First-principles data

crystal  space group  method  result
Ca3Cu2Sn2P4  P-3m1  r2SCAN+rVV10  states at Fermi level with spin-orbit coupling 0.04 per eV per atom
Tl2CuPdCl6  I4/mmm  r2SCAN meta-GGA  states at Fermi level with spin-orbit coupling 0.15 per eV per atom
La2Ir3Si5  Ibam  r2SCAN meta-GGA  states at Fermi level with spin-orbit coupling 0.34 per eV per atom; cohesive energy with spin-orbit coupling 6.02 eV/atom
ordered Hf0.25Ti0.75  P63/mmc  r2SCAN meta-GGA  states at Fermi level with spin-orbit coupling 0.88 per eV per atom; cohesive energy with spin-orbit coupling 4.96 eV/atom
Hf4CuGa3  Pmm2  r2SCAN meta-GGA  states at Fermi level with spin-orbit coupling 0.69 per eV per atom
AgAu2Ga  P4/mmm  r2SCAN meta-GGA  states at Fermi level with spin-orbit coupling 0.30 per eV per atom
Co2GaHf2  Immm  r2SCAN meta-GGA  states at Fermi level with spin-orbit coupling 0.59 per eV per atom
AuBLa2Pd6  C2/m  r2SCAN meta-GGA  states at Fermi level with spin-orbit coupling 0.27 per eV per atom
AuMg2SrZn  I4mm  r2SCAN meta-GGA  states at Fermi level with spin-orbit coupling 0.56 per eV per atom
Ca2BiO4  Pbam  r2SCAN meta-GGA  states at Fermi level with spin-orbit coupling 0.31 per eV per atom
Ni4PtZn3  Pmma  r2SCAN meta-GGA  states at Fermi level with spin-orbit coupling 0.73 per eV per atom; cohesive energy with spin-orbit coupling 3.70 eV/atom
CoPtTiZn  F-43m  r2SCAN meta-GGA  states at Fermi level with spin-orbit coupling 0.32 per eV per atom; cohesive energy with spin-orbit coupling 4.61 eV/atom
Au6Ba2GaZn  R-3m  r2SCAN meta-GGA  states at Fermi level with spin-orbit coupling 0.40 per eV per atom
Zr4SnSbN2  P-6m2  r2SCAN meta-GGA  states at Fermi level with spin-orbit coupling 0.51 per eV per atom
In2Ni3Te2  R-3m  r2SCAN meta-GGA  states at Fermi level with spin-orbit coupling 0.49 per eV per atom
CoNiPdPt  I-4m2  r2SCAN meta-GGA  states at Fermi level with spin-orbit coupling 0.82 per eV per atom